Calculated properties

Compound; Symmetry; Functional; Result; measured
bismuth indate; No. 161; r²SCAN, averaged at 300 K; ⟨m_h*⟩ 2.85 m0; -
TaV; No. 221; PW91; "near-Fermi-level density of states (DOS, window half-width ≈ 0.2 eV) 1.773 states/eV per atom; Fermi-surface average of v_F 4.122 10⁵ m/s; intraband plasma frequency ω_p (isotropic average) 8.076 eV; (ρλ)_avg over directions 3.901 10⁻¹⁶ Ω m²"; -
NdTiTaO6; Pna21; r²SCAN; formation energy from the elements -3.46 eV/atom; -
Cd(NH3)I; C2/m; HSE06+D3; calculated bandgap 3.15 eV; -
Al2Ge2La; No. 164; r²SCAN+rVV10, from the Fermi surface; mean plasma frequency 4.46 eV; -
O7Sb2Si2; No. 44; HSE06; total magnetic moment per atom 0.00 Bohr magnetons per atom; -
wurtzite CdSe; P63mc; PBEsol; "lowest zone-centre optic mode frequency (negative when imaginary) 32.69 cm^-1; direction-averaged lattice contribution to the thermal conductivity at 300 K 7.268 W/(m K); in-plane (⊥ c) lattice thermal conductivity at 300 K 6.934 W/(m K); κ_L along the c axis at 300 K 7.936 W/(m K); average κ_L at 300 K (isotopically pure) 7.454 W/(m K)"; thermal conductivity 6.2 W/(m K) (wurtzite, single crystal), thermal conductivity 6.2 W/(m K) (hexagonal, point group 6mm, single crystal, in the basal plane, 293 K), thermal conductivity 6.9 W/(m K) (hexagonal, single crystal, along c, undoped)
hcp scandium; No. 194; PBE; "near-Fermi-level density of states (DOS, window half-width ≈ 0.2 eV) 2.004 states/eV per atom; Fermi-surface average of v_F 2.340 10⁵ m/s"; -